{"formula": "IrRh5S8", "sg": "F-43m", "xc": "DFT-r2SCAN", "N(EF) including spin-orbit coupling [per eV per atom]": 0.47, "E_coh (SOC) [eV per atom]": 4.52}
{"formula": "K2Mo3O10", "sg": "C2/c", "xc": "DFT-r2SCAN", "principal component of the electric field gradient at the potassium site [×10²¹ V/m²]": -1.52, "K-site field-gradient asymmetry parameter": 0.91, "size of the K NMR quadrupolar coupling CQ [MHz]": 2.22, "highest ν_NQR(K) [MHz]": 1.25}
{"formula": "LaPtSi3", "sg": "I4mm", "xc": "DFT-r2SCAN", "small-sphere absorption in water over the 400–700 nm range [μm²/μm³]": 11, "small-sphere absorption in water over the 700–1350 nm range [μm²/μm³]": 5.1}
{"formula": "Bi2GeO5", "sg": "C2/c", "xc": "DFT-r2SCAN", "static dielectric constant κ": 40.1}
{"formula": "PtNiW", "sg": "Imm2", "xc": "DFT-r2SCAN", "elastic tensor component C44 [GPa]": 176, "elastic tensor component C55 [GPa]": 78.5, "elastic tensor component C66 [GPa]": 168}
{"formula": "silver(III) oxide", "sg": "Fdd2", "case": "-3% biaxial strain in the (100) plane", "xc": "r2SCAN+rVV10", "calculated energy gap [eV]": 0.77}
{"formula": "Al4InPAs4", "sg": "R3m", "case": "+0.75% uniaxial strain along [0001]", "xc": "DFT-r2SCAN", "softest optical mode frequency at q = 0 (negative if unstable) [cm^-1]": 43.85, "relative permittivity εr (electronic contribution, averaged over directions)": 8.624, "mean long-wavelength refractive index": 2.937}
{"formula": "AuGaS2", "sg": "Cc", "case": "Ga on S's site, site 4a at 0.17 0.38 0.18", "xc": "DD-RSH-CAM", "remark": "further charges may be stable", "E(-/2-) - E_VBM [eV]": 2.28, "E_CBM - E(-/2-) [eV]": 0.32, "E(2-/3-) - E_VBM [eV]": 2.31, "E_CBM - E(2-/3-) [eV]": 0.29}